Computed values

Within r2SCAN+U, Li3MnSbO6 (space group #5) is found to have an electron DOS mass mde of 4.9 m_e, an effective DOS Nc (T = 300 K) of 2.7e+20 cm⁻³, an energy of the next same-spin conduction band above the lowest conduction band of 0.23 eV, a hole effective mass of 5.6 m_e, a hole density-of-states effective mass of 6.6 m_e and a NV (300 K) of 4.2e+20 cm⁻³. Within r2SCAN, K2SnSi6O15 (space group P-1) is found to have an electron DOS mass mde of 0.54 m_e, an effective DOS Nc (T = 300 K) of 9.9e+18 cm⁻³, an energy separation to the next conduction band of 1.95 eV, a hole effective mass of 5.0 m_e, a hole density-of-states effective mass of 6.0 m_e and a NV (300 K) of 3.7e+20 cm⁻³. Within r2SCAN+U, Ti2WO6 (space group #12) is found to have an electron DOS mass mde of 0.87 m_e, an effective DOS Nc (T = 300 K) of 2e+19 cm⁻³, an energy of the next same-spin conduction band above the lowest conduction band of 0.78 eV, an energy distance to the bottom of the conduction band of opposite spin of 0.45 eV, a hole effective mass of 0.82 m_e and a hole density-of-states effective mass of 0.54 m_e. Within r2SCAN, La3ReO8 (space group #63) is found to have an electron DOS mass mde of 6.1 m_e, an effective DOS Nc (T = 300 K) of 3.7e+20 cm⁻³, an energy separation to the next conduction band of 0.17 eV, a hole effective mass of 4.5 m_e, a hole density-of-states effective mass of 8.4 m_e and a NV (300 K) of 6.1e+20 cm⁻³. MgZnSi2O6 (space group Pbca) was studied in r2SCAN, where its electron DOS mass mde equals 0.47 m_e, its effective DOS Nc (T = 300 K) equals 8.1e+18 cm⁻³, its energy separation to the next conduction band equals 0.35 eV, its hole effective mass equals 8.2 m_e, its hole density-of-states effective mass equals 6.9 m_e and its NV (300 K) equals 4.5e+20 cm⁻³. ordered Mg0.5Cd0.5O (space group #122) was studied in r2SCAN, where its electron DOS mass mde equals 0.28 m_e, its effective DOS Nc (T = 300 K) equals 3.7e+18 cm⁻³, its energy separation to the next conduction band equals 4.17 eV, its hole effective mass equals 3.2 m_e, its hole density-of-states effective mass equals 4.1 m_e and its NV (300 K) equals 2.1e+20 cm⁻³. Within r2SCAN, CuMg2Ta2O8 (space group C2/c) is found to have an electron DOS mass mde of 2.5 m_e, an effective DOS Nc (T = 300 K) of 9.8e+19 cm⁻³, an energy of the next same-spin conduction band above the lowest conduction band of 0.09 eV, an energy distance to the bottom of the conduction band of opposite spin of 2.71 eV, a hole effective mass of 14 m_e and a hole density-of-states effective mass of 7.2 m_e. Na3Ac3US8 (space group #166) was studied in r2SCAN+rVV10, where its electron DOS mass mde equals 3.0 m_e, its effective DOS Nc (T = 300 K) equals 1.3e+20 cm⁻³, its energy of the next same-spin conduction band above the lowest conduction band equals 0.19 eV, its energy distance to the bottom of the conduction band of opposite spin equals 0.80 eV, its hole effective mass equals 3.4 m_e and its hole density-of-states effective mass equals 2.7 m_e.